CaSr3O4 in Pm-3m by rSCAN (remark: doubtful: it includes the strain energy of another functional's geometry) -> mixing enthalpy with respect to Fm-3m SrO and Fm-3m CaO 39.03 meV/atom